DFT results

- Rb4B9S9 (P-1), (001) slab, top layer Rb, then S, from the bulk band edges: r2SCAN surface EA 1.34 eV
- K2TiPoS2 (Cmcm): r²SCAN+rVV10 magnitude of e²qQ/h at the Ti site 26.6 MHz, highest Ti NQR frequency 5.65 MHz, principal EFG component Vzz at the Po site 12.9 ×10²¹ V/m², electric field gradient asymmetry η at the polonium nucleus 0.27, principal EFG component Vzz at the S site 1.29 ×10²¹ V/m², electric field gradient asymmetry η at the sulfur nucleus 0.48
- C20H16N2 (P21): HSE06 calculated E_gap 3.14 eV
- Ti7Cr6 (R-3m), (10-11) slab, 4.1 Å film: PBEsol WF 3.74 eV
- Nb16AgAu (C2/m): r2SCAN electronic density of states near the Fermi level (within about 0.4 eV) 0.912 states/eV per atom
- SrPdAl3 (I4mm): r2SCAN principal EFG component Vzz at the Sr site 3.67 ×10²¹ V/m², electric field gradient asymmetry η at the strontium nucleus 0.00, magnitude of e²qQ/h at the Sr site 27.0 MHz, highest Sr NQR frequency 4.51 MHz, principal EFG component Vzz at the Pd site -1.36 ×10²¹ V/m², electric field gradient asymmetry η at the palladium nucleus 0.00
- Al17O21N3 (P1), mercury atom occupying an aluminum lattice site (Hg_{Al}): r²SCAN, against HSE06's band edges EA − EV 1.63 eV, ionization energy of the deepest defect level, measured from the nearer band edge 1.63 eV, defect-related photoluminescence (PL) peak energy 3.00 eV, classical capture barrier height in the configuration coordinate diagram 1.81 eV
- BaGeV2O8 (P-3): r2SCAN Ba 5p orbital occupancy per atom 6.0, Ba 5p-band center vs. VBM (occupied states) -10.09 eV, Ge 4s orbital occupancy per atom 0.5, Ge 4s-band center vs. VBM (occupied states) -7.38 eV, Ge 4p orbital occupancy per atom 0.8, Ge 4p-band center vs. VBM (occupied states) -4.68 eV